DFT results

We ran DFT (PBEsol) on rock-salt SnS (space group Fm-3m) and found that its volume of the conventional unit cell is 188.9 Å³ and its number of atoms in the cell is 8. When Rh2Cl2IBr3 (space group P1) is calculated with r2SCAN+D3(BJ), the cell volume (8 atoms) is 209.4 Å³. When Al7P5Sb2 (space group R3m, No. 160) is calculated with r2SCAN meta-GGA, the unit cell volume (hexagonal axes) is 960.4 Å³, the number of atoms in the cell is 42 and the volume per atom is 22.87 Å³. When GaTaZrC (space group P6_3mc, No. 186) is calculated with PET-OMat-S (machine-learned potential), the unit cell volume (8 atoms) is 125.1 Å³. When AgPt6Zr (space group P4/mmm, No. 123) is calculated with EAM (force field), the unit cell volume is 129.0 Å³ and the number of formula units Z is 1. When Zn3CdS2Se2 (space group P3m1, No. 156) is calculated with PET-OMAD-S (machine-learned potential), the unit cell volume is 176.6 Å³, the number of formula units Z is 1 and the volume per atom is 22.08 Å³. When Bi2Au3Pd4 (space group C2/m, No. 12) is calculated with r2SCAN meta-GGA, the cell volume V is 328.1 Å³ and the number of atoms in the cell is 18. We ran PET-OMat-S (machine-learned potential) on ZnCuNiY (space group R3m, No. 160) and found that its conventional cell volume (hexagonal axes) is 205.0 Å³ and its number of formula units Z is 3. We ran r2SCAN meta-GGA on YSc2Fe4Ni2Si6 (space group I4/mmm) and found that its cell volume V (Z = 2) is 436.8 Å³ and its volume per atom is 14.56 Å³. We ran DFT (PBEsol) on CuPN2 (space group I-42d, No. 122) and found that its volume of the conventional unit cell (16 atoms) is 151.5 Å³. We ran r2SCAN+SOC on ZrHfLa2Ge2 (space group C2/m, No. 12) and found that its cell volume (12 atoms) is 303.9 Å³. When Zn2SrO3 (space group Immm, No. 71) is calculated with rigid-ion Morse (force field), the volume of the unit cell (12 atoms) is 144.9 Å³ and the volume per atom is 12.08 Å³. When LiScTe2 (space group P-3m1) is calculated with DFT (PBEsol), the cell volume V (4 atoms) is 98.71 Å³ and the volume per atom is 24.68 Å³. When Janus SnSSe (space group P3m1) is calculated with PBE+D3(BJ), the unit cell volume (3 atoms) is 71.78 Å³. When In3SbTe2 (space group Immm, No. 71) is calculated with r2SCAN meta-GGA, the unit cell volume is 352.6 Å³, the number of atoms in the cell is 12 and the volume per atom is 29.38 Å³. When wurtzite GaP (space group P6_3mc, No. 186) is calculated with GFN1-xTB (tight binding), the conventional cell volume is 90.14 Å³ and the number of atoms in the cell is 4. When Hf2ON2 (space group P1, No. 1) is calculated with r2SCANh, the unit cell volume is 506.4 Å³, the number of formula units Z is 8 and the volume per atom is 12.66 Å³. When VNi4Al (space group C2/m) is calculated with DFT (PBEsol) (remark: doubtful: it relaxed to a cell whose proportions differ from the given one's by over 8%), the cell volume V is 133.5 Å³ and the number of atoms in the cell is 12. We ran PET-MAD-S 1.6 (machine-learned potential) on TlGaInSb3 (space group Imm2, No. 44) and found that its cell volume (Z = 2) is 404.5 Å³ and its volume per atom is 33.71 Å³. When Ga2AlAs3 (space group Cc) is calculated with GFN1-xTB (tight binding), the cell volume V (24 atoms) is 556.6 Å³ and the volume per atom is 23.19 Å³. We ran DFT-LDA on CdSn5S6 (space group Cmm2) and found that its unit cell volume (Z = 2) is 555.6 Å³ and its volume per atom is 23.15 Å³. When ilmenite AgSbO3 is calculated with PET-OMAD-S (machine-learned potential), the cell volume (hexagonal axes) is 411.1 Å³ and the number of formula units Z is 6. We ran DFT (PBEsol) on PdPt2Rh (space group P4/mmm, No. 123) and found that its unit cell volume (Z = 1) is 58.05 Å³. When BaAg2SiS4 (space group I222) is calculated with r2SCAN+rVV10, the volume of the unit cell (Z = 2) is 362.6 Å³. We ran MACE-MPA-0 (machine-learned potential) on Sn2Co (space group I4/mcm, No. 140) and found that its unit cell volume is 222.8 Å³ and its number of formula units Z is 4. When AuGaSeTe (space group P4/mmm) is calculated with MACE-MPA-0 (machine-learned potential), the unit cell volume (4 atoms) is 94.55 Å³. When VLaO3 (space group R-3c, No. 167) is calculated with DFT (PBEsol), the cell volume V (hexagonal axes) is 350.7 Å³, the number of formula units Z is 6 and the volume per atom is 11.69 Å³. We ran PET-OMat-S+D3(BJ) (machine-learned potential) on Al2Cd2Te4Se (space group P-3m1, No. 164) and found that its unit cell volume is 261.9 Å³ and its number of atoms in the cell is 9. When AuNa4Br3 (space group Cmmm, No. 65) is calculated with vdW-DF-cx, the volume of the conventional unit cell is 431.4 Å³ and the number of formula units Z is 2. When Hf2Ge3Sb (space group P21/m) is calculated with r2SCAN meta-GGA, the unit cell volume is 237.6 Å³ and the number of atoms in the cell is 12. We ran PET-OMAD-S (machine-learned potential) on CdMg3Se4 (space group P-43m, No. 215) and found that its cell volume is 213.3 Å³, its number of atoms in the cell is 8 and its volume per atom is 26.66 Å³. We ran r2SCAN+rVV10 on La2PtI2 (space group P-3m1) and found that its volume of the unit cell is 176.4 Å³, its number of formula units Z is 1 and its volume per atom is 35.29 Å³.